DFT results

Crystal & Theory & Work of separation (WoS) [J m⁻²] & Minimum atom–atom distance between film and substrate [angstrom] & Interfacial dipole energy [eV] \\
\hline
C2/m MnPS3(001) on Pna21 MgSiN2(120) & r2SCAN+rVV10 & 0.788 & 1.62 & 0.695 \\